{"compound": "cubic antiperovskite Mn3SbN", "method": "PBE", "unit cell volume (5 atoms) [Å³]": 64.30, "volume per atom [Å³]": 12.86}